Simulation summary

We ran r2SCAN meta-GGA on tetragonal Sc4CoZn3 (P4/mmm, No. 123) (remark: metallic, and in good metals electrons carry most of the heat) and found that its B/G ratio is 1.61, its longitudinal sound velocity vL is 5.55 km s⁻¹, its speed of sound (transverse waves) is 3.23 km s⁻¹, its average elastic wave velocity vm is 3.59 km s⁻¹, its θD is 409 K and its minimum lattice thermal conductivity κ_min is 0.98 W m-1 K-1.
We ran r2SCAN+rVV10 on Sr5CrN5 (C2/m) and found that its bulk modulus is 50 GPa.
When monoclinic C14H10O6S (P21/m, No. 11) is calculated with r2SCAN+rVV10, the electric field gradient Vzz at S is 0.83 ×10²¹ V/m², the quadrupole asymmetry parameter for sulfur is 0.94, the magnitude of the S quadrupole coupling constant is 1.40 MHz and the highest ν_NQR(S) is 0.794 MHz.
When tetragonal Zr2CuH2 (I4/mmm, No. 139) (constrained to the Zr2PdH2 lattice) is calculated with HSE06 hybrid DFT, the theoretical bandgap is 0.00 eV.
We ran HSE06, on the structure from r2SCAN+U+rVV10 on orthorhombic Ba2CuF6 (Cmce, No. 64) and found that its high-frequency dielectric constant is 2.50.
When monoclinic K3MoO5 (P21/c, No. 14) is calculated with r2SCAN+U, the cell volume per atom is 18.9 Å³/atom.
We ran r2SCAN meta-GGA on tetragonal GdAgOSe (P4bm, No. 100) and found that its average Bader volume of Ag is 18.6 Å^3, its average Bader volume of Gd is 15.8 Å^3, its average Bader volume of O is 12.6 Å^3 and its average Bader volume of Se is 28.0 Å^3.
We ran r2SCAN meta-GGA on tetragonal TiTaVRh (P4mm, No. 99) and found that its intensity reflection coefficient at 450 nm is 49 %, its intensity reflection coefficient at 550 nm is 56 %, its intensity reflection coefficient at 633 nm is 58 % and its intensity reflection coefficient at 650 nm is 58 %.
When cubic NbCo2Zn (Fm-3m, No. 225) is calculated with r2SCAN meta-GGA (remark: metallic, and in good metals electrons carry most of the heat), the B/G ratio is 1.80, the longitudinal sound velocity vL is 5.94 km s⁻¹, the speed of sound (transverse waves) is 3.36 km s⁻¹, the average elastic wave velocity vm is 3.73 km s⁻¹, the θD is 473 K and the minimum lattice thermal conductivity κ_min is 1.3 W m-1 K-1.
We ran r2SCAN with spin–orbit coupling on electrons in orthorhombic BaCeO3 (Imma, No. 74) (remark: The electrons are so heavy that they may hop rather than move in bands, which the calculation assumes) and found that its largest ratio of power factor to scattering time at 300 K is 1.3 ×10¹⁰ W/(m K² s), its largest ratio of power factor to scattering time at 600 K is 2.3 ×10¹⁰ W/(m K² s) and its largest ratio of power factor to scattering time at 900 K is 3.7 ×10¹⁰ W/(m K² s).
We ran r2SCAN meta-GGA on monoclinic K3Cu2InF9 (C2/m, No. 12) and found that its magnetisation μ0M is 0.054 T and its spin polarisation at the Fermi level is -100 %.
When a N_O-Si_Hf pair in orthorhombic HfO2 (Pca21, No. 29) is calculated with r2SCAN meta-GGA (remark: some electrons of N_O–Si_Hf(-2) may be the host's own; some electrons of N_O–Si_Hf(-3) may be the host's own), the transition level ε(2−/3−) measured from the VBM is 4.67 eV.
We ran r2SCAN meta-GGA on the (111) cubic Ta8CN7 surface (Fm-3m, No. 225) (terminated by 3 N (out of 4 N), with 4 Ta beneath and, on the other side, terminated by N (out of 4 N), with 4 Ta beneath) and found that its average tensile surface stress (τ11 + τ22)/2 is 2.1 N/m.
We ran r2SCAN meta-GGA on SrCuGa2Si (Imm2) and found that its electric field gradient Vzz at Sr is 1.68 ×10²¹ V/m², its quadrupole asymmetry parameter for strontium is 0.04, its magnitude of the Sr quadrupole coupling constant is 12.4 MHz, its highest ν_NQR(Sr) is 2.07 MHz, its electric field gradient Vzz at Cu is -2.78 ×10²¹ V/m² and its quadrupole asymmetry parameter for copper is 0.50.
When FeCo2Pt6 (C2/m) is calculated with r2SCAN meta-GGA, the mean atoms-in-molecules (AIM) charge on Fe is 0.91 e, the mean atoms-in-molecules (AIM) charge on Co is 0.63 e and the mean atoms-in-molecules (AIM) charge on Pt is -0.36 e.
When CaF2 (111)/YF3 (101) is calculated with r2SCAN+rVV10, the ideal work of separation is 0.874 J/m^2, the shortest interatomic distance across the interface is 2.21 Å and the interfacial dipole is -0.595 eV.
We ran r2SCAN meta-GGA on tetragonal Cu2HgSiTe4 (I-4, No. 82) and found that its cell volume per atom is 28.1 Å³/atom.
We ran r2SCAN meta-GGA on monoclinic MgCoSn3 (C2/m, No. 12) and found that its bare conduction-electron plasma energy Ep is 3.05 eV, its lowest of the three principal unscreened plasma energies is 2.67 eV, its lowest-energy plasmon is 13.94 eV, its solar energy absorption of an opaque layer is 39 %, its daylight transmission at 10 nm thickness is 13 % and its width of the energy range where the principal components of Re ε differ in sign is 0.00 eV.
We ran GGA-PBEsol on monoclinic Co6Mn5Fe (C2/m, No. 12) (remark: doubtful) and found that its net magnetization is 0.11 μB/atom.
We ran r2SCAN meta-GGA on BaSrAuGe3 (Fmmm) and found that its interband part of Im ε(ω) at a photon energy of 3 eV is 12 and its interband part of Im ε(ω) at a photon energy of 5 eV is 6.5.
We ran r2SCAN meta-GGA on monoclinic Sr2BiInO6 (P21/c, No. 14) and found that its vibrational free energy at 50 K is 52 meV/atom, its vibrational free energy at 100 K is 50 meV/atom, its vibrational free energy at 200 K is 37 meV/atom, its vibrational free energy at 298 K is 16 meV/atom, its vibrational free energy at 600 K is -87 meV/atom and its vibrational free energy at 1000 K is -282 meV/atom.
We ran HSE06 hybrid DFT on a random alloy of (Ga0.75Sb0.25)2O3 (C2/m, No. 12) (remark: The cell didn't keep the structure that is given, since its atoms moved up to 1.4 Å from their sites, so its values are those of a distorted form) and found that its theoretical band-gap energy (incl. SOC) is 2.86 eV.
When orthorhombic BaAgPuTe3 (Cmcm, No. 63) is calculated with r2SCAN+rVV10 shifted to the HSE06 gap, the theoretical offset of the absorption onset above the band gap is 0.56 eV, the photon energy hν at the 10 per micron onset of direct absorption is 2.02 eV, the α_direct at λ = 589 nm is 12 per μm and the theoretical maximum power conversion efficiency of a 0.5 μm thick solar cell from direct absorption is 18.5 %.
When Ca2Mg15In2 (R-3m) is calculated with r2SCAN meta-GGA, the width of the energy range where the principal components of Re ε differ in sign is 0.00 eV and the ⟨ε2^inter⟩ (800–2500 nm) is 70.
We ran r2SCAN meta-GGA on tetragonal Zr2AgZn (P4/mmm, No. 123) and found that its interband part of Im ε(ω) at a photon energy of 0.5 eV is 44, its interband part of Im ε(ω) at a photon energy of 0.75 eV is 34, its interband part of Im ε(ω) at a photon energy of 1 eV is 37, its interband part of Im ε(ω) at a photon energy of 1.25 eV is 33, its interband part of Im ε(ω) at a photon energy of 1.5 eV is 23 and its interband part of Im ε(ω) at a photon energy of 2 eV is 14.
When Pm on Sr's site in Sr4Hf3SnO12 (P-1) (site 2i at 0.01 0.52 0.25, in the growth that favours it most) is calculated with r2SCAN with HSE06 band edges, the formation energy (charge +1, Fermi level at VBM) is -2.92 eV and the formation energy (charge -1, Fermi level at VBM) is 7.18 eV.
We ran r2SCAN+rVV10 on Ba4AuI2Br (P2/m) and found that its Ba 5d partial density of states at the Fermi level per eV per Ba atom is 0.84, its Au 5d partial density of states at the Fermi level per eV per Au atom is 0.071, its I 5p partial density of states at the Fermi level per eV per I atom is 0.041 and its Br 4p partial density of states at the Fermi level per eV per Br atom is 0.030.
We ran r2SCAN meta-GGA on Sc3S4 (C2/m) and found that its density of states at the Fermi level is 0.38 per eV per atom.
When V (Im-3m) is calculated with r2SCAN+rVV10, the density of electronic states g(E) within roughly 0.4 eV on either side of the Fermi level is 1.603 states/eV per atom.
We ran HSE06 with spin–orbit coupling on holes in trigonal YGaI (P-3m1, No. 164) and found that its Seebeck coefficient at 600 K and a carrier concentration of 1e+18 cm⁻³ is -78 μV K⁻¹, its Seebeck coefficient at 600 K and a carrier concentration of 1e+19 cm⁻³ is -78 μV K⁻¹, its Seebeck coefficient at 600 K and a carrier concentration of 1e+20 cm⁻³ is -72 μV K⁻¹ and its Seebeck coefficient at 600 K and a carrier concentration of 1e+21 cm⁻³ is 31 μV K⁻¹.
We ran HSE06+BSE on trigonal BaNbSbO6 (P312, No. 149) and found that its Eb (lowest direct exciton) is 0.925 eV, its reflectance (589 nm) is 11.96 % and its index of refraction at 589 nm is 2.057.
When the neutral point defect Al_Ga (next to 4 N) in trigonal Ga2Al6N7P (P3m1, No. 156) (48 atoms per supercell) is calculated with r2SCAN meta-GGA, the density of electronic states g(E) within roughly 0.4 eV on either side of the Fermi level is 0.055 states/eV per atom.